First-principles data

## SrVP2O8 [C2/m]
r2SCAN+U results
elastic constant (C44): 61.5 GPa
elastic constant (C55): 47.4 GPa
elastic constant (C66): 58.7 GPa
elastic constant (C15): -19.5 GPa
elastic constant (C25): -20.2 GPa
elastic constant (C35): -8.8 GPa

## Zn3CuCa3 [C2/m]
r2SCAN results
elastic constant (C44): 23.7 GPa
elastic constant (C55): 16.2 GPa
elastic constant (C66): 21.7 GPa
elastic constant (C15): -1.3 GPa
elastic constant (C25): 3.2 GPa
elastic constant (C35): -3.0 GPa

## MnYBa2S5 [Cmc21]
r2SCAN+rVV10 results
elastic constant (C44): 13.6 GPa
elastic constant (C55): 37.3 GPa
elastic constant (C66): 30.5 GPa

## ZnNi16Ca2 [R3m]
r2SCAN results
elastic constant (C11): 256 GPa
elastic constant (C12): 98.2 GPa
elastic constant (C13): 91.1 GPa
elastic constant (C33): 286 GPa
elastic constant (C44): 73.1 GPa
elastic constant (C14): -3.3 GPa

## ZnB4O7 [Cmcm]
r2SCAN results
elastic constant (C11): 465 GPa
elastic constant (C12): 167 GPa
elastic constant (C13): 134 GPa
elastic constant (C22): 378 GPa
elastic constant (C23): 121 GPa
elastic constant (C33): 462 GPa

## Sn3Ca9N2 [P-3m1]
r2SCAN results
elastic constant (C11): 91.1 GPa
elastic constant (C12): 25.7 GPa
elastic constant (C13): 16.6 GPa
elastic constant (C33): 97.5 GPa
elastic constant (C44): 23.9 GPa
elastic constant (C14): -10.3 GPa

## Ga8Pt2Ir [C2/m]
r2SCAN results
elastic constant (C46): -17.1 GPa

## β-AgVO3 [Cm]
r2SCAN results
elastic constant (C11): 86.9 GPa
elastic constant (C12): 74.6 GPa
elastic constant (C13): 61.4 GPa
elastic constant (C22): 244 GPa
elastic constant (C23): 96.8 GPa
elastic constant (C33): 111 GPa